DFT results

Within r2SCAN+rVV10, Cu₂LaNa₂Te₄ (space group C2/m) is found to have a unit cell volume (18 atoms) of 512.1 Å³ and a volume per atom of 28.45 Å³.

Within PBEsol, MgIrCuZn (space group Pmmm) is found to have a volume of the unit cell of 54.34 Å³ and a number of atoms in the cell of 4.

GaAlHgTe₂Se₂ (space group P1) was studied in PBEsol, where its unit cell volume (7 atoms) equals 199.7 Å³ and its volume per atom equals 28.53 Å³.

Within SevenNet-0 (machine-learned potential), dilithium carbonate (space group P2₁/m) is found to have a cell volume (12 atoms) of 130.2 Å³.

Ca2BN2(N3) (space group R-3m) was studied in PBE, where its volume of the unit cell (hexagonal axes) equals 378.7 Å³ and its number of formula units Z equals 3.

Within r2SCAN+rVV10, rock-salt scandium monobismuthide is found to have a unit cell volume (8 atoms) of 214.2 Å³ and a volume per atom of 26.77 Å³.

Within r2SCAN, Ag₂ThP₂ (space group P-3m1) is found to have a cell volume of 105.3 Å³ and a number of atoms in the cell of 5.

Within r2SCAN+rVV10, Ba6As2PCl3 (space group C2/m) is found to have a volume of the unit cell (Z = 2) of 852.5 Å³.